Computed values

| Compound | Space group | Theory | Remark | Result |
|---|---|---|---|---|
| triclinic GaMo3O6 | P1 | r²SCAN | - | cell volume 149.5 Å³; number of formula units Z 1 |
| tetragonal Mn6ZnGaC2 | P4/mmm | GGA-PBEsol | - | cell volume 107.9 Å³; number of formula units Z 1 |
| tetragonal AgAlSe2 | P-4m2 | PET-MAD-S 1.6 (machine-learned potential) | - | cell volume 98.09 Å³; number of atoms in the cell 4 |
| InGaY2N4 | R3m | MS0 | - | cell volume (hexagonal axes) 381.5 Å³; number of formula units Z 3 |
| PdAu3 | P-6m2 | EAM (force field) | - | cell volume (4 atoms) 65.90 Å³; volume per atom 16.47 Å³ |
| Cu3AuSn6 | R-3m | HSE | - | cell volume (hexagonal axes, Z = 3) 652.3 Å³; volume per atom 21.74 Å³ |
| cubic PuCo2 | Fd-3m | DFT-LDA | doubtful | cell volume (Z = 8) 314.1 Å³ |
| AlB2-type HfB2 | P6/mmm | PET-OMAD-S (machine-learned potential) | - | cell volume (3 atoms) 29.27 Å³; volume per atom 9.757 Å³ |
| trigonal InGaSSe | P3m1 | r2SCAN+D3(BJ) | - | cell volume 101.5 Å³; number of atoms in the cell 4 |
| monoclinic LiSeAsS | Cm | PET-OMat-S (machine-learned potential) | - | cell volume (Z = 2) 168.0 Å³ |
| TaNbRu6 | P4/mmm | r²SCAN | - | cell volume 116.5 Å³; number of formula units Z 1; volume per atom 14.56 Å³ |
| α-Ta | - | PET-MAD-S 1.6 (machine-learned potential) | - | cell volume 36.25 Å³; number of atoms in the cell 2; volume per atom 18.13 Å³ |
| cubic Ba2ZrRuO6 | Fm-3m | GGA-PBE | - | cell volume 564.1 Å³; number of atoms in the cell 40 |
| monoclinic InTiO3 | P21/c | r2SCAN+U | - | cell volume (Z = 16) 1127 Å³ |
| orthorhombic BaIn7Sn5 | Imm2 | r²SCAN | - | cell volume (26 atoms) 760.5 Å³ |
| Ba2LaTaO6 | I4/m | GGA-PBEsol | - | cell volume 316.6 Å³; number of formula units Z 2 |